With DFT (r2SCAN), we obtain for Pd2 Y1 Zn3 [P6/mmm] a unscreened plasma energy of free electrons of 6.20 eV, a least unscreened plasma energy over polarisations of 5.57 eV, a lowest plasmon of 12.02 eV, a plasmonic quality −ε1/ε2 at 633 nm of 1.3, a sunlight absorbed by an opaque piece of 30 % and a daylight through a 10 nm film of 48 %.
With r2SCAN+rVV10 with HSE06 band edges, we obtain for fluorine replacing tellurium (F(Te)) in Se1 Te3 Zn4 [P-43m] (in the growth limit that most favours this defect) a formation energy with Fermi level in mid gap of 1.63 eV.